We ran r2SCAN on orthorhombic CaPtAuAl5 (space group No. 44) and found that its Ca-3d N(EF) per eV per Ca atom is 0.19, its Pt-5d N(EF) per eV per Pt atom is 0.15, its Au-5d N(EF) per eV per Au atom is 0.061 and its Al-3p N(EF) per eV per Al atom is 0.22. When monoclinic Na3Pu2Cl8 (space group No. 12) is calculated with r2SCAN+rVV10 shifted to the HSE06 gap, the calculated onset–gap separation (E_onset − E_gap) is 0.02 eV, the direct absorption onset at α = 10 μm⁻¹ is 0.54 eV and the direct-transition absorption coefficient α(589 nm) is 1.3 per μm.